DFT results

r²SCAN+SOC gives LaCo$_2$Al$_2$B [P4/mmm, tetragonal] an orbital moments (spins along c, Co) of 0.021 μB, an orbital moments (spins along c, B) of -0.003 μB, an orbital moments (spins along a, Co) of 0.028 μB and an orbital moments (spins along a, B) of 0.001 μB.
r²SCAN+SOC predicts that CsCuInCl$_6$ [C2, monoclinic] has an orbital moments (spins along [0.91 0 1], Cu) of 0.025 μB and an orbital moments (spins along b, Cu) of 0.026 μB.
r²SCAN+SOC predicts that ordered Zr$_{0.5}$Ti$_{0.5}$Co$_2$ [F-43m, cubic] has an orbital moments (spins along a, Zr) of -0.014 μB, an orbital moments (spins along a, Ti) of -0.030 μB and an orbital moments (spins along a, Co) of 0.074 μB.
r²SCAN+SOC gives CrFe4Pd [F-43m] an orbital moments (spins along a, Cr) of -0.012 μB, an orbital moments (spins along a, Fe) of 0.034 μB and an orbital moments (spins along a, Pd) of 0.032 μB.
r²SCAN+SOC gives LaSc$_2$Co [P4/mmm, tetragonal] an orbital moments (spins along c, Co) of 0.043 μB, an orbital moments (spins along a, La) of -0.002 μB and an orbital moments (spins along a, Sc) of -0.004 μB.
r²SCAN+SOC gives Y$_2$V$_2$Fe$_{15}$ [R-3m, rhombohedral] an orbital moments (spins along c, V) of -0.029 μB and an orbital moments (spins along a, V) of -0.029 μB.
r²SCAN+SOC gives WMnPd$_6$ [P4/mmm, tetragonal] an orbital moments (spins along c, W) of -0.071 μB and an orbital moments (spins along a, W) of -0.030 μB.
r²SCAN+SOC predicts that ZrCoRu$_2$C [P4/mmm, tetragonal] has an orbital moments (spins along c, Co) of 0.037 μB, an orbital moments (spins along c, C) of 0.002 μB, an orbital moments (spins along a, Zr) of -0.003 μB and an orbital moments (spins along a, C) of -0.001 μB.
r²SCAN+SOC predicts that V2CoIr [P4/mmm] has an orbital moments (spins along c, Co) of 0.046 μB and an orbital moments (spins along a, Co) of 0.048 μB.
r²SCAN+SOC gives ZrCoGe [Pnma, orthorhombic] an orbital moments (spins along b, Co) of 0.064 μB and an orbital moments (spins along a, Co) of 0.049 μB.
r²SCAN+SOC gives Sc$_2$Fe$_5$C$_4$ [Fmmm, orthorhombic] an orbital moments (spins along c, Sc) of -0.002 μB.
r²SCAN+SOC gives LiBaMnO3 [Cmcm] an orbital moments (spins along b, Mn) of -0.021 μB.
r²SCAN+SOC gives Ni$_8$Pd$_2$Cu [P-1, triclinic] an orbital moments (spins along [1 0.80 0.86], Pd) of 0.018 μB and an orbital moments (spins along [1 0.29 −0.86], Pd) of 0.019 μB.
r²SCAN+SOC predicts that CaFeRuGe$_2$ [I-4m2, tetragonal] has an orbital moments (spins along c, Fe) of 0.056 μB and an orbital moments (spins along a, Ru) of 0.011 μB.
r²SCAN+SOC predicts that VRh$_3$In$_2$ [P4/mmm, tetragonal] has an orbital moments (spins along c, V) of 0.012 μB.
r²SCAN+SOC predicts that MgCrIr₂ intermetallic [No. 123] has an orbital moments (spins along b, Cr) of 0.051 μB and an orbital moments (spins along c, Cr) of 0.055 μB.